Computed values

[r²SCAN] Pb/InAlP2(001) contact: specific interfacial energy = 0.60 J m-2
[r²SCAN] Ni4B3/BP(110) contact: specific interfacial energy = 1.98 J m-2
[r²SCAN] ZrTe3/Si(111) contact: specific interfacial energy = 0.54 J m-2
[r²SCAN] NbCr2/α-Ga2O3(0001) contact: specific interfacial energy = -1.61 J m-2
[r²SCAN] NbRh/α-Ga2O3(0001) contact: specific interfacial energy = 1.26 J m-2
[r²SCAN] ZrGa2/InGaAs2(110) contact: specific interfacial energy = 0.66 J m-2
[r²SCAN] TaV2 on Ga2AsSb(110): specific interfacial energy = 0.16 J m-2
[r²SCAN] Ba/AlSb(110) contact: specific interfacial energy = -1.95 J m-2
[r²SCAN] Nb2Se/SiGe(110) contact: specific interfacial energy = 0.77 J m-2
[r²SCAN] Ca/AlAs(001) contact: specific interfacial energy = -2.31 J m-2
[r²SCAN] AuAl2/c-BN(001) contact: specific interfacial energy = 2.89 J m-2
[r²SCAN] Cu2Sb on GaN(0001): specific interfacial energy = 1.37 J m-2
[r²SCAN] ZrRu2/6H-SiC(000-1) contact: specific interfacial energy = 0.88 J m-2
[r²SCAN] Sb/GaN(000-1) contact: specific interfacial energy = 1.26 J m-2
[r²SCAN] Ga/AlGaAs2(001) contact: specific interfacial energy = 0.80 J m-2
[r²SCAN] YAs/ZnO(0001) contact: specific interfacial energy = -1.42 J m-2
[r²SCAN] Ti3Pd5/ZnTe(110) contact: specific interfacial energy = 0.45 J m-2
[r²SCAN] Ti2AlC/O-terminated diamond(001) contact: specific interfacial energy = -7.11 J m-2
[r²SCAN] Zr2Ni on β-Ga2O3(001): specific interfacial energy = -3.31 J m-2
[r²SCAN] CoSi2/O-terminated diamond(110) contact: specific interfacial energy = -1.38 J m-2
[r²SCAN] Cd/Si(001) contact: specific interfacial energy = 0.853 J m-2
[r²SCAN] V3Si/InAs(001) contact: specific interfacial energy = 1.04 J m-2
[r²SCAN] Ta/BAs(110) contact: specific interfacial energy = 0.682 J m-2
[r²SCAN] NiSi/GaSb(110) contact: specific interfacial energy = 0.988 J m-2
[r²SCAN] Ni3Si/Si(111) contact, with segregated Sn: specific interfacial energy = 0.61 J m-2
[r²SCAN] ZrGe on BAs(001): specific interfacial energy = 0.66 J m-2
[r²SCAN] Ru2Si/Si(001) contact, with segregated S: specific interfacial energy = -0.25 J m-2
[r²SCAN] NiAs/Ga2AsSb(110) contact: specific interfacial energy = 0.415 J m-2
[r²SCAN] ZrAl3 on AlN(0001): specific interfacial energy = 1.96 J m-2
[r²SCAN] Ag on BAs(001): specific interfacial energy = 0.813 J m-2
[r²SCAN] LaC2/H-terminated diamond(110) contact: specific interfacial energy = 0.03 J m-2
[r²SCAN] Ta5Sb4/Si(001) contact: specific interfacial energy = 1.28 J m-2